First-principles data

1. Ba2AgIrS4 (Amm2), 2 + 2 superlattice: DFT (LDA) formation energy -1.25 eV atom⁻¹